{"formula": "La2Mg3Cu9", "sg": "C222", "xc": "r²SCAN", "conventional cell volume [Å³]": 464.5, "number of atoms in the cell": 28}
{"formula": "Rb2Sb2STe3", "sg": "P1", "xc": "r²SCAN", "conventional cell volume (8 atoms) [Å³]": 330.5}